First-principles data

With r2SCAN, we obtain for the scandium tantalum carbide ScTa3C4 [Pm-3m] a cell volume V of 90.08 Å³ and a number of atoms in the cell of 8.
With r2SCAN, we obtain for Zn6La12CsGe5AsO13 [P2_1/m] a volume of the unit cell of 1504 Å³ and a number of atoms in the cell of 76.
With PBEsol, we obtain for intermetallic MgMo2Ni3 [P4/mmm] a unit cell volume of 77.64 Å³, a number of formula units Z of 1 and a volume per atom of 12.94 Å³.
Calculations on Cs3Ag2Cl3I2 [I4/mmm] with PBEsol yield a cell volume of 788.2 Å³ and a number of formula units Z of 2.
Calculations on NiIn2 [Fm-3m] with PBEsol yield a cell volume V (Z = 4) of 230.3 Å³.
Calculations on the gallium aluminum antimonide GaAl7Sb8 [P3m1] with PET-OMAD-S (machine-learned potential) yield a volume of the unit cell of 464.7 Å³ and a number of formula units Z of 1.
Calculations on intermetallic Y3Ru2Ir [P4/mmm] with r2SCAN yield a volume of the unit cell of 117.7 Å³ and a number of formula units Z of 1.
With r2SCAN, we obtain for WAlSi2ON4F [R3m] a unit cell volume (hexagonal axes) of 319.5 Å³ and a number of atoms in the cell of 30.
Calculations on PbTlTi2Hf4B10 [P3m1] with r2SCAN yield a unit cell volume (18 atoms) of 211.7 Å³.
Calculations on SrO4 [P2/m] with rev-vdW-DF2 yield a conventional cell volume of 74.23 Å³, a number of formula units Z of 1 and a volume per atom of 14.85 Å³.
Calculations on the chromium vanadium oxide CrV3O6 [Ia-3] with r2SCAN+U yield a unit-cell volume (Z = 8) of 824.0 Å³.
Calculations on W3TaGeSi7 [Cm] with PBEsol yield a unit cell volume (24 atoms) of 331.4 Å³.
Calculations on intermetallic TiMo2Pt2Al3 [P4mm] with r2SCAN yield a unit cell volume (Z = 1) of 120.8 Å³.
Calculations on SnSrP2Se6 [Pc] with r2SCAN+rVV10 yield a cell volume V (20 atoms) of 525.4 Å³ and a volume per atom of 26.27 Å³.
With SOGGA, we obtain for intermetallic MnGa2Al6 [P-62c] a conventional cell volume (Z = 2) of 272.9 Å³.
Calculations on Ba2CrNbO6 [Fm-3m] with PBEsol (remark: not the ground state) yield a cell volume V of 509.5 Å³ and a number of formula units Z of 4.
With PBEsol, we obtain for intermetallic Th2Ru [I4/mcm] a volume of the unit cell of 292.8 Å³ and a number of atoms in the cell of 12.
With vdW-DF2, we obtain for Zn2OS [I-42d] a cell volume of 273.1 Å³, a number of atoms in the cell of 16 and a volume per atom of 17.07 Å³.
Calculations on SiO2 [P1] with non-SCC DFTB (tight binding) yield a unit-cell volume (Z = 4) of 194.5 Å³.
Calculations on Ba3CS [C2/m] with r2SCAN yield a unit cell volume of 817.2 Å³ and a number of atoms in the cell of 20.
With r2SCAN, we obtain for Hf3TaN4 [P-6m2] a unit-cell volume of 90.58 Å³ and a number of formula units Z of 1.
With r2SCAN, we obtain for intermetallic NbTa2Mo6 [P-31m] a conventional cell volume (Z = 1) of 146.8 Å³.
Calculations on the sodium scandium selenide NaScSe2 [Cmmm] with r2SCAN yield a conventional cell volume (Z = 8) of 727.0 Å³ and a volume per atom of 22.72 Å³.
Calculations on alpha-copper indium selenide with PBEsol yield a unit-cell volume of 385.1 Å³ and a number of atoms in the cell of 16.
With PET-OMat-S (machine-learned potential), we obtain for intermetallic Sc4NiIr3 [I4/mmm] a volume of the unit cell of 266.6 Å³ and a number of atoms in the cell of 16.
Calculations on β-tin Si [I41/amd] with PBE yield a unit-cell volume of 61.39 Å³ and a number of atoms in the cell of 4.
With r2SCAN, we obtain for intermetallic Tm6Ni3Zn2 [Imm2] a cell volume V of 462.0 Å³ and a number of formula units Z of 2.
Calculations on NaCl-type scandium monoselenide with PBEsol yield a unit cell volume (Z = 4) of 156.8 Å³.
With PBE+D3(BJ), we obtain for WVS2Se2 [P-6m2] a cell volume V of 109.6 Å³, a number of atoms in the cell of 6 and a volume per atom of 18.27 Å³.
With MS1, we obtain for intermetallic CaAuAgIn [F-43m] a conventional cell volume of 339.8 Å³ and a number of formula units Z of 4.
Calculations on Ge3Sn4 [C2/m] with PBEsol yield a unit cell volume of 340.6 Å³ and a number of formula units Z of 2.
With EAM (force field), we obtain for intermetallic Pt4CoNi [P4/nmm] a conventional cell volume (12 atoms) of 162.3 Å³.